* trigonal AlGaNSb (P3m1, trigonal): PBEsol conventional cell volume 71.65 Å³, number of atoms in the cell 4, volume per atom 17.91 Å³
* tetragonal CuZr8 (I4/mmm, tetragonal): r2SCAN conventional cell volume (Z = 2) 394.0 Å³
* tetragonal Ag2CaGeSi (I4mm, tetragonal): LDA conventional cell volume (10 atoms) 185.9 Å³, volume per atom 18.59 Å³
* rhombohedral Pt2W2Ti3C4 (R-3m, rhombohedral): r2SCAN conventional cell volume (hexagonal axes) 385.1 Å³, number of atoms in the cell 33
* rhombohedral AuKBr2 (R-3m, rhombohedral): optB88-vdW conventional cell volume (hexagonal axes) 524.3 Å³, number of atoms in the cell 12
* cubic BiHgMgLi (F-43m, cubic): SCAN+rVV10 conventional cell volume (16 atoms) 348.2 Å³
* monoclinic SbO2 (Cc, monoclinic): r2SCAN conventional cell volume 432.2 Å³, number of atoms in the cell 24
* Si4H9Cl5 (P1): r²SCAN+D4 conventional cell volume 343.6 Å³, number of atoms in the cell 18
* cubic SnCu4Pd (F-43m, cubic): HSE06 conventional cell volume (24 atoms) 336.3 Å³
* monoclinic Au2NaKCs2As2 (Pm, monoclinic): PBEsol conventional cell volume (8 atoms) 253.9 Å³
* hexagonal Sn2Al3RhY3 (P-62m, hexagonal): MS2 conventional cell volume (9 atoms) 193.9 Å³
* monoclinic PbSn7O8 (Cm, monoclinic): rev-vdW-DF2 conventional cell volume (32 atoms) 579.2 Å³
* orthorhombic SnPt (Pnma, orthorhombic): HSE06 conventional cell volume (Z = 4) 154.7 Å³, volume per atom 19.34 Å³
* clinopyroxene MgGeO3 (C2/c): HSE06 conventional cell volume (40 atoms) 437.2 Å³
* tetragonal AlCrMn (P4/nmm, tetragonal): PET-OMat-S (machine-learned potential) conventional cell volume (6 atoms) 72.06 Å³
* monoclinic Al4SrO7 (C2/c, monoclinic): r²SCAN+rVV10 conventional cell volume 623.5 Å³, number of atoms in the cell 48, volume per atom 12.99 Å³
* rhombohedral Zn3Mg2S4Se (R3m, rhombohedral): optB86b-vdW conventional cell volume (hexagonal axes) 646.8 Å³, number of atoms in the cell 30, volume per atom 21.56 Å³
* monoclinic Al4Mn13Sb2Si2O28 (C2/m, monoclinic): r²SCAN+U conventional cell volume (98 atoms) 1143 Å³
* C54 TiSi2 (Fddd, orthorhombic): r2SCAN conventional cell volume (Z = 8) 335.3 Å³, volume per atom 13.97 Å³
* monoclinic LiC2S2 (C2/m, monoclinic): MACE-MPA-0 (machine-learned potential) (remark: doubtful: it relaxed to a cell whose proportions differ from the given one's by over 8%) conventional cell volume 393.5 Å³, number of formula units Z 4
* tetragonal Ag2KF4 (I4/mmm, tetragonal): r²SCAN+rVV10 conventional cell volume (Z = 2) 228.5 Å³
* Ba2CaTi3O9 (Cmmm): r2SCAN conventional cell volume (Z = 2) 369.2 Å³, volume per atom 12.31 Å³
* trigonal In6TeSe2S3 (P3m1, trigonal): r²SCAN+D4 conventional cell volume 349.6 Å³, number of atoms in the cell 12, volume per atom 29.13 Å³
* cubic AlAs: LDA conventional cell volume 179.9 Å³, number of formula units Z 4